Computed values

Task: estimate the r2SCAN+rVV10 result for monoclinic C10H16Ag2Br4N4 (#14).
Answer: field gradient Vzz (Ag) -3.14 ×10²¹ V/m² and field gradient's asymmetry (Ag) 0.41